DFT results

With DFT-PBE, we obtain for the zirconium molybdenum silicide ZrMoSi₄ in P2, monoclinic a unit cell volume (Z = 3) of 270.6 Å³.

Calculations on Zr4C2TeSe in P-6m2 with AM05 yield a conventional cell volume of 134.1 Å³ and a number of formula units Z of 1.

Calculations on the zinc cobalt manganese oxide ZnCo₂MnO₄ in Pmc2₁, orthorhombic with r²SCAN+U yield a unit cell volume (16 atoms) of 195.5 Å³.

With DFT-PBEsol, we obtain for the zirconium hafnium titanium oxide Zr₂HfTiO₈ in Immm, orthorhombic a unit cell volume of 288.9 Å³, a number of atoms in the cell of 24 and a volume per atom of 12.04 Å³.

Calculations on Pb3MnNb2O9 in Cm with PBE+U yield a volume of the unit cell of 444.0 Å³, a number of atoms in the cell of 30 and a volume per atom of 14.80 Å³.

Calculations on the strontium indium phosphide Sr₃In₂P₄ in Pnnm, orthorhombic with r²SCAN+rVV10 yield a unit cell volume (18 atoms) of 479.3 Å³.

Calculations on ZrGeTe in P4/nmm, tetragonal with MACE-MPA-0 (machine-learned potential) (remark: doubtful: it relaxed to a cell whose proportions differ from the given one's by over 8%) yield a volume of the unit cell of 129.7 Å³, a number of atoms in the cell of 6 and a volume per atom of 21.61 Å³.

With DFT-r2SCAN, we obtain for YAgIn in P-6m2 a volume of the conventional unit cell (3 atoms) of 70.71 Å³.

With DFT-r2SCAN, we obtain for Rb2TiH6 in Fm-3m a unit-cell volume (Z = 4) of 682.6 Å³ and a volume per atom of 18.96 Å³.

With BEEF-vdW, we obtain for Al₅N₂As₃ in Imm2, orthorhombic a unit cell volume (20 atoms) of 346.8 Å³.

Calculations on WO₃ (tungstic oxide) in P4/nmm, tetragonal with DFT-r2SCAN yield a volume of the conventional unit cell (8 atoms) of 111.6 Å³.

With PET-OMat (a learned potential that was trained on PBE), at its own relaxed structure and not DFT's, we obtain for monoclinic Li2ZrO3 in C2/c a unit-cell volume (Z = 4) of 248.6 Å³.